L21 HfInPd2 | vdW-DF3-opt2 | magnetic moment 0.0 μB per atom
As4Ho3O16Tl (P-4m2, No. 115) | r2SCAN+rVV10 (remark: 4f moments left out) | magnetic moment 0.0 μB per atom
Mn4O8Sn (C2/m, No. 12) | r2SCAN+U | mean Bader basin volume (Mn) 9.0 Å³ | mean Bader basin volume (Sn) 9.7 Å³ | mean Bader basin volume (O) 14.2 Å³
BaI2SSr (P1, No. 1) | r2SCAN+D3(BJ) | hole mass (harmonic mean over directions) 0.867 m_e | energy of mixing from Sr2SI2 and Ba2SI2 in the R-3m structure 6.849 meV/atom
Cs2Nd2PaS6 (C2/m, No. 12) | r2SCAN+rVV10 shifted to the HSE06 gap | refractive index at 589 nm (nearly perpendicular to the ab plane) 2.04 | refractive index at 589 nm (at 9° from a) 2.35 | refractive index at 589 nm (along b) 2.58
γ-copper iodide (F-43m, No. 216) | HSE06+D3 | formation energy -0.3 eV per atom; vs experiment: formation enthalpy = -16.26 kcal/mol (from solid iodine)
Na2O6OsTl2 (C2/m, No. 12) | r2SCAN | energy above hull 35 meV/atom | cohesive energy 4.08 eV/atom | density 7.20 g/cm³ | formation energy with spin-orbit coupling -1.194 eV/atom
Co2Ir3Rh2 (C2/m, No. 12) | r2SCAN+SOC | orbital moments (spins along b, Rh) -0.011 μB
Bi7O20P4 (P-1, No. 2) | r2SCAN | elastic constant (C44) 52.1 GPa | elastic constant (C55) 38.7 GPa | elastic constant (C66) 29.9 GPa | elastic constant (C14) -7.3 GPa | elastic constant (C15) -10.7 GPa | elastic constant (C16) -2.1 GPa
PbCu2O2 (C2/c), (111) surface | r2SCAN | surface energy 0.5 J/m²
Sr2LuInTe4 (P2/m) | B1WC | calculated smallest direct gap 1.222 eV
Ba2O9Ru3 (I23, No. 197) | r2SCAN | formation energy -1.8 eV per atom
PdNi2Al (P4/mmm) | HSE06 | lowest optical phonon at the zone centre (negative if imaginary) 153.4 cm⁻¹
CaGe2O6Zn (C2/c, No. 15), T = 600 K | r2SCAN | median free path (heat carriers) 21 nm | median speed (heat carriers) 3.0 km/s | median lifetime (heat carriers) 6.6 ps
RaInO6I (P312), on the lattice of RaAlO6I | r2SCAN+D4 | lowest optical phonon at the zone centre (negative if imaginary) 46.73 cm⁻¹ | mean electronic relative permittivity 3.231 | long-wavelength refractive index (mean over directions) 1.797 | birefringence (extraordinary less ordinary index) -0.018
Au2SnY5 (I4/mcm, No. 140) | r2SCAN | electrons outside the atoms per formula unit 0.28
Ag2CaIn (P6_3/mmc, No. 194) | r2SCAN | nearest neighbours (Ag–In) 2.88 Å | nearest neighbours (Ca–Ag) 3.07 Å
AlIn7N4P4 (P3m1, No. 156) | PET-OMat-S (machine-learned potential) | lowest optical phonon at the zone centre (negative if imaginary) 25.73 cm⁻¹
ordered CdSe0.75Te0.25 (R-3m, No. 166) | HSE06 | density of states within about 0.2 eV of the Fermi level 0.106 states/eV per atom
Hf2CrRh (P4/mmm) | r2SCAN | states at the Fermi level 0.49 per eV per atom
CuGe2SiAs4 (Fmm2) | r2SCAN | mean Bader charge (Cu) 0.23 e | mean Bader charge (Ge) 0.44 e | mean Bader charge (Si) 1.13 e | mean Bader charge (As) -0.56 e
GaMn2Pd4Sn (R-3m, No. 166) | r2SCAN | log moment slope with log volume 0.26 | hydrostatic bulk modulus 145 GPa
K3PmSe6Tb2 (C2/m, No. 12) | r2SCAN+rVV10 | electron effective mass 0.52 electron masses
Bi3InO16Ta4 (P1, No. 1) | G0W0@r2SCAN | calculated band gap by G0W0 4.47 eV
(0001)-oriented As2HgSn2 surface (R-3m, No. 166) | r2SCAN+rVV10 | surface energy 0.3 J/m²
Pd0.254Pt0.746 (Fm-3m, No. 225), statistically disordered mixed crystal | r2SCAN | mixing energy -22.3 meV/atom | interaction parameter -0.118 eV per shared site | net spin moment 0.27 μB/atom | density 18.87 g/cm³ | volume above Vegard's law -0.2 %
AgNiNpO6 (P-31c, No. 163) | HSE06 | sizes of the largest moments within atomic spheres (Ni) 1.47 μB | sizes of the largest moments within atomic spheres (Ag) 0.67 μB | sizes of the largest moments within atomic spheres (O) 0.15 μB
MgZn3F8 (Cm), electrons | r2SCAN+SOC | Seebeck coefficient at 600 K (doping 1e+18 per cm³) -501 μV/K | Seebeck coefficient at 600 K (doping 1e+19 per cm³) -305 μV/K | Seebeck coefficient at 600 K (doping 1e+20 per cm³) -129 μV/K
InPd3Sc2 (P-3m1, No. 164) | r2SCAN | formation energy -0.9 eV per atom
LuPb3 (Pm-3m, No. 221) | r2SCAN | absorption of a small sphere in water (400 to 700 nm) 13 μm²/μm³ | absorption of a small sphere in water (700 to 1350 nm) 2.7 μm²/μm³
ordered In0.75Al0.25N (Cm, No. 8), 1s core orbital of nitrogen | HSE06 | binding energy from the valence band top 394.38 eV
PtGe2(010) on a KF(100) substrate | r2SCAN+rVV10 (remark: this method failed a lab check: work of separation) | work of separation 0.288 J/m²